Computed values

Crystal; Space group; Case; Theory; Result
monoclinic Bi2TeO6 (110) surface; P2_1/c; -; DFT-r2SCAN; surface energy 0.89 J/m²
rhombohedral PdTi3S6; R-3; -; DFT-r2SCAN; "Drude plasma energy ħΩ_p 1.82 eV; r.m.s. Fermi speed 3.11 ×10⁵ m/s; interconnect figure of merit ρλ 47.9 ×10⁻¹⁶ Ω m²; ħω_p,min 1.59 eV; maximum plasma frequency 2.20 eV; ρ × λ (best axis) 33.9 ×10⁻¹⁶ Ω m²"
C17H15N5O2; P1; -; r²SCAN+rVV10; "E_hull 250 meV per atom; crystal binding energy relative to isolated atoms 5.09 eV/atom; theoretical density 1.51 g/cm^3"
rhombohedral LiVSe2 (11-20) surface; R3m; 13.4 Å film; DFT-r2SCAN; surface energy 0.74 J/m²
MgIr2O6; P321; neutral O vacancy; DFT-r2SCAN; vacancy-induced Δμ_tot 2.52 μB
cubic NiAsSe (100) surface; P2_13; terminated by AsSe over 2 Ni; DFT-r2SCAN; workfunction 4.98 eV
trigonal SrBi2O6; P-31m; antisite Bi on the Sr sublattice (Bi_{Sr}), in equilibrium with the phases into which the crystal would decompose; r²SCAN with HSE06 band edges; "charge-state +1 formation energy (EF at the VB maximum) -1.84 eV; charge-state 0 formation energy (EF at the VB maximum) 0.88 eV"
V2WO6; P42/mnm; (001) surface, ending in VO2 over WO2; r²SCAN+U; m_loc of the uppermost V sites 1.33 μB